compound; symmetry; system; functional; remark; result; experimental value
Sr₂Bi₂O₇; Imma, No. 74; native Bi interstitial, in equilibrium with the phases into which the crystal would decompose; r2SCAN with HSE06 band edges; further charges may be stable; "defect formation energy ΔHD,q (q = +5, EF = EV) -2.88 eV; defect formation energy ΔHD,q (q = +4, EF = EV) -2.05 eV; defect formation energy ΔHD,q (q = +3, EF = EV) -1.05 eV; defect formation energy ΔHD,q (q = +2, EF = EV) 0.15 eV"; -
ordered Ga₀.₂₅Al₀.₇₅N; P4̄3m, No. 215; substitutional Si on the Al site; r2SCAN with HSE06 band edges; -; "(+1/0) CTL above the VBM 4.53 eV; (+1/0) CTL below the CBM 0.10 eV"; -
AuScS2; R-3m; -; HSE06+BSE; -; "binding energy of the lowest Q = 0 exciton 0.190 eV; refractive index n at 589 nm with electron-hole interaction 3.027"; -
mullite-type LaMn₂O₅; -; -; r2SCAN+U; -; "elastic constant C11 191 GPa; elastic constant C12 107 GPa; elastic constant C13 110 GPa; elastic constant C22 341 GPa; elastic constant C23 110 GPa; elastic constant C33 300 GPa"; -
GdBi₂O₄I; P4/mmm, No. 123; at 300 K; r²SCAN; -; "median velocity of phonons carrying heat along the best-conducting direction 1.7 km s⁻¹; τ_median of heat carriers along the axis of largest κ 12 ps"; -
Y₂Au₄In₃; P3̄m1, No. 164; -; BLYP; doubtful: it includes the strain energy of another functional's geometry; E_f -0.53 eV atom⁻¹; -
Sn₅W₈O₂₂; P6₃/m, No. 176; -; r2SCAN+U; -; "crystallographic density Dx 8.30 g/cm3; E_compound − E_competing phases 27 meV/atom"; -
Nb3In; P63/mmc; -; r²SCAN; -; electronic density of states near the Fermi level (within about 0.2 eV) 1.191 states/eV per atom; -
CaPdZn; P-62m; -; r²SCAN; -; resistivity–mean free path product along the worst axis 17.5 ×10⁻¹⁶ Ω m²; -
Mg₄AgGa; C2/m, No. 12; -; r²SCAN; -; "interband contribution to ε2 at 3 eV 5.2; interband contribution to ε2 at 5 eV 1.2"; -
ZnLaLuSiO₆; R3, No. 146; -; SevenNet-0 (machine-learned potential); -; lowest optical phonon frequency at Γ (imaginary shown as negative) 108.0 1/cm; -
cesium hexachlorogermanate; Fm3̄m, No. 225; -; r2SCAN+rVV10; -; "shear modulus G 8.3 GPa; elastic modulus (E) 21.2 GPa; Poisson ratio 0.27; crystallographic density Dx 3.50 g/cm3; K 15.6 GPa; universal anisotropy index A^U 0.44"; density 3.45 g/cm³ ((NH4)2PtCl6 type, single crystal)
TiFe₆Ge₆; P6/mmm, No. 191; -; r²SCAN; -; "shear modulus G 89.5 GPa; elastic modulus (E) 222 GPa; Poisson ratio 0.24; crystallographic density Dx 7.70 g/cm3; K 142 GPa; universal anisotropy index A^U 0.15"; -
Si(001)/Er₅Si₃ interface, with Ge segregation; -; -; r2SCAN with HSE06 band edges; "this method failed its lab check; 4f levels left out"; "n-type barrier height 0.21 eV; p-type barrier height 0.91 eV"; -
MgCd3Te4; Amm2; -; GW (G0W0 from r2SCAN); -; calculated VBM–CBM gap 2.21 eV; -
MgPd₃Al₂; P4/mmm, No. 123; (103) facet, outermost layer Pd, subsurface MgPdAl₂; r²SCAN; -; out-of-plane displacement of outer palladium atoms (positive away from the slab centre) -0.18 Å; -
defect chalcopyrite zinc indium telluride; -; -; MS2; -; "unit-cell parameter a 6.155 Å; lattice parameter c 12.391 Å"; a = 6.122, c = 12.24 Å (defect chalcopyrite, 298 K)
CsAlAs₂S₅; P1, No. 1; -; r²SCAN; -; "crystallographic density Dx 3.08 g/cm3; E_compound − E_competing phases 6 meV/atom; cohesive energy per atom 3.54 eV atom⁻¹"; -
AgCuSnTe₃; P2₁/m, No. 11; -; r2SCAN+rVV10; -; DOS at EF 0.46 per eV per atom; -
ZrNbMoS₅; Cm, No. 8; -; r2SCAN+rVV10; -; cell volume per atom 18.7 Å^3/atom; -
Hf₂Fe₃Sn; P6₃/mmc, No. 194; -; PBEsol+DMFT; -; "largest local d moment surviving at long times in the paramagnet 1.208 Bohr magnetons; highest instantaneous on-site magnetic moment of the d electrons 2.096 Bohr magnetons"; -
CsKNb₂O₆; Amm2, No. 38; -; MS0; -; hole conductivity effective mass (directional harmonic mean) 1.845 m0; -
NaSc4F12; I4/mmm; -; r²SCAN; -; magnetic moment at the Sc site 0.16 Bohr magnetons; -
cubic ErAuSn(100) on top of cubic Ge(100), lattice match 2; -; -; r2SCAN+rVV10 with HSE06 band edges; 4f levels left out; "valence-band edge of ErAuSn above that of Ge 0.116 eV; conduction-band edge of ErAuSn above that of Ge -0.528 eV"; -
HfSnO₄; Cmmm, No. 65; at 9 GPa; r²SCAN; -; "lowest optical phonon frequency at Γ (imaginary shown as negative) 87.68 1/cm; orientation-averaged phonon thermal conductivity at 300 K 36.35 W/m-K; average lattice thermal conductivity of the isotopically pure crystal at 300 K 37.08 W/m-K"; -
MgPdIn₅; P4/mmm, No. 123; -; r²SCAN; -; DOS at EF 0.39 per eV per atom; -
monolayer WSe2 on Pb(111); -; -; r2SCAN+rVV10; -; "unrelaxed separation energy per unit area 0.398 J/m2; interfacial separation d_int 3.42 Å; contact work function 3.74 eV"; -
In₂ZrN₂; R3̄m, No. 166; -; RPA@r2SCAN; -; E_f -0.61 eV atom⁻¹; -
ordered Mg₀.₅Zn₀.₅Se; Pna2₁, No. 33; substitutional Li on the Mg site, in the growth that favours it most; r2SCAN+rVV10 with HSE06 band edges; further charges may be stable; "defect formation energy ΔHD,q (q = +1, EF = EV) 1.19 eV; defect formation energy ΔHD,q (q = 0, EF = EV) 0.95 eV; defect formation energy ΔHD,q (q = -1, EF = EV) 1.56 eV"; -
GaVBr₄; C2/m, No. 12; -; r2SCAN+U+rVV10; -; "electron effective mass mn* (density of states) 1.6 m0; effective density of states at the conduction band edge at 300 K 4.9e+19 per cm³; energy difference from the first conduction band to the next with the same spin 0.14 eV; hole mass 1.2 m0; DOS effective mass m*_DOS (holes) 1.9 m0; VB effective density of states at 300 K 6.7e+19 per cm³"; -
ZrCuGeSb; P4/nmm, No. 129; -; r²SCAN; -; "interband contribution to ε2 at 0.5 eV 52; interband contribution to ε2 at 0.75 eV 36; interband contribution to ε2 at 1 eV 29; interband contribution to ε2 at 1.25 eV 24; interband contribution to ε2 at 1.5 eV 23; interband contribution to ε2 at 2 eV 19"; -
Sr3GeO5; P4/ncc; interstitial H; HSE; -; "(+1/−1) CTL above the VBM 3.62 eV; (+1/−1) CTL below the CBM 1.01 eV"; -